Computed values

We ran PBEsol on NaCl-type SrTe and found that its cell volume (Z = 4) is 289.4 Å³ and its volume per atom is 36.17 Å³.
We ran PET-MAD-S 1.6 (machine-learned potential) on cubic SrTiO3 (Pm-3m) and found that its unit-cell volume (5 atoms) is 59.59 Å³.
We ran r²SCAN on CsPbCl₃ (I4/mcm, tetragonal) and found that its volume of the conventional unit cell is 710.6 Å³ and its number of formula units Z is 4.
We ran r²SCAN on Mg₃PtSe₂Te₂ (Pmmm, orthorhombic) and found that its volume of the unit cell (8 atoms) is 181.5 Å³.
We ran r²SCAN on Na₅InO₄ (P-4m2, tetragonal) and found that its cell volume (20 atoms) is 305.8 Å³ and its volume per atom is 15.29 Å³.
We ran r²SCAN on Nb₄Li₃ (P6/mmm, hexagonal) and found that its conventional cell volume (7 atoms) is 115.8 Å³.
We ran PET-OMAD-S (machine-learned potential) on α-Al₄SiC₄ and found that its cell volume V is 202.0 Å³ and its number of atoms in the cell is 18.
We ran r²SCAN on Cu₃MoO₆ (Pa-3, cubic) and found that its unit-cell volume is 928.8 Å³ and its number of atoms in the cell is 80.
We ran PET-OMAD-S (machine-learned potential) on Ca₃YLu₂Rh₆ (Cmmm, orthorhombic) and found that its conventional cell volume is 453.3 Å³ and its number of atoms in the cell is 24.
When LiH₆AsO₆ (P31c, trigonal) is calculated with PBEsol, the unit cell volume (Z = 2) is 201.6 Å³ and the volume per atom is 7.200 Å³.
We ran r2SCAN+D4 on Bi₂Ge₂Se₅ (P-3m1, trigonal) and found that its unit cell volume (Z = 1) is 237.5 Å³.
When MgZr₂Au₃ (P4/mmm, tetragonal) is calculated with r2SCAN-L, the cell volume V (Z = 1) is 114.4 Å³ and the volume per atom is 19.07 Å³.